{"compound": "Mg2InVO6", "space_group": "Cc", "method": "PET-OMAD-S (machine-learned potential)", "cell volume (Z = 4) [Å³]": 475.7}
{"compound": "ordered In0.5Ga0.25Al0.25As", "space_group": "No. 38", "method": "SevenNet-l3i5 (machine-learned potential)", "cell volume (16 atoms) [Å³]": 425.9}